{"formula": "PdZnSb2", "sg": "P-3m1", "xc": "PBEsol", "lowest zone-centre optic mode frequency (negative when imaginary) [1/cm]": 81.00, "ab-plane electron-phonon resistivity at 300 K [μΩ·cm]": 15.47, "phonon-induced electrical resistivity in the c direction at 300 K [μΩ·cm]": 21.52, "λ": 0.473, "electron mean free path at 300 K [nm]": 8.659}
{"formula": "MgSnO3", "sg": "P21/m", "case": "-0.8% uniaxial strain along [010]", "xc": "PBEsol", "lowest zone-centre optic mode frequency (negative when imaginary) [1/cm]": 89.88}
{"formula": "Zn2SeCl2", "sg": "P-3m1, trigonal", "case": "using the Zn2SCl2 cell parameters", "xc": "SevenNet-0+D3(BJ) (machine-learned potential)", "lowest zone-centre optic mode frequency (negative when imaginary) [1/cm]": 69.82}
{"formula": "TaNb2S6H3", "sg": "Cm, monoclinic", "case": "using the TaNb2Se6H3 cell parameters", "xc": "r2SCAN+D3(BJ)", "lowest zone-centre optic mode frequency (negative when imaginary) [1/cm]": 140.5}